BAlIn₂N₃P (Amm2, No. 38) by r²SCAN → unit cell volume 213.5 Å³, number of formula units Z 2, volume per atom 13.34 Å³
Na₂ZnTiSe₄ (I4̄2m, No. 121) by r2SCAN+rVV10 → unit cell volume (Z = 2) 362.9 Å³
half-Heusler yttrium palladium bismuthide (F4̄3m, No. 216) by r²SCAN → unit cell volume 300.2 Å³, number of atoms in the cell 12, volume per atom 25.02 Å³
YHf₂Zr (P6̄m2, No. 187) by PBEsol → unit cell volume 94.07 Å³, number of formula units Z 1